Simulation summary

## Sc2In3AlN6 (P31m), silicon substituting for nitrogen (Si(N)) (next to 3 In and 1 Sc), substituted fraction x = 1/18
r²SCAN results
cell parameter a: 6.068 Å
cell length c: 5.550 Å
mean dopant–neighbour distance over the 4 closest atoms: 2.475 Å
volume change per atom: 3.399 %

## (101)-oriented BaZnPF surface (P4/nmm), outermost layer Ba, subsurface ZnF, from the bulk band edges
r²SCAN results
CBM depth below vacuum: 1.72 eV

## chalcopyrite Ga0.5Al0.5P, gallium-site vacancy (V(Ga))
HSE06 results
remark: further charges may be stable
(3+/1+) charge transition level above the VBM: 0.61 eV
(3+/1+) charge transition level below the CBM: 1.68 eV
(1+/2-) charge transition level above the VBM: 1.19 eV
(1+/2-) charge transition level below the CBM: 1.09 eV
(2-/3-) charge transition level above the VBM: 1.60 eV
(2-/3-) charge transition level below the CBM: 0.68 eV

## Ru6Al5As (Immm)
r²SCAN results
450 nm reflectance: 41 %
550 nm reflectance: 33 %
633 nm reflectance: 25 %
650 nm reflectance: 24 %

## BaThV2O8 (P-3m1)
r²SCAN results
n(V 3d) per atom summed over filled states: 2.9
centroid of the occupied V 3d PDOS (E_VBM = 0): -2.66 eV
n(O 2p) per atom summed over filled states: 4.8
centroid of the occupied O 2p PDOS (E_VBM = 0): -1.63 eV

## CdHg2Zn2Se5 (I-4m2), (001)-plane biaxial strain: +2%, cell clamped out of plane
r²SCAN results
lowest zone-center optical phonon frequency (negative if imaginary): 22.40 cm⁻¹

## MgPd14Pt (P4/mmm)
r²SCAN results
DOS at the Fermi level (SOC included): 1.32 per eV per atom

## RaSrCuO3 (C2/m)
r²SCAN results
b-axis hole effective mass: 0.26 m_0
effective mass of holes at 17° to the bc-plane normal: 12 m_0

## In2Ga4P5As (P3m1), silicon substituting for gallium (Si(Ga)) (site 2 of 4), substituted fraction x = 1/16
r²SCAN results
cell parameter a: 3.996 Å
cell length c: 19.52 Å
mean dopant–neighbour distance over the 4 closest atoms: 2.349 Å
volume change per atom: 0.135 %

## AcGaHfO5 (C2/c)
r²SCAN results
conduction-band effective mass along b: 0.38 m_0
effective electron mass at 3° to the a* axis: 0.40 m_0
electron effective mass along a direction 3° from [001]: 0.44 m_0

## ScGeO2(BO3) (P21/c)
r²SCAN results
D_calc: 4.46 g/cm^3
energy relative to competing phases: 25 meV atom⁻¹
E_coh: 6.24 eV/atom

## Sc4TaRu5 (P4/mmm)
r²SCAN results
optical dielectric constant (real part, 633 nm): 3.1
imaginary dielectric function ε_2(633 nm): 19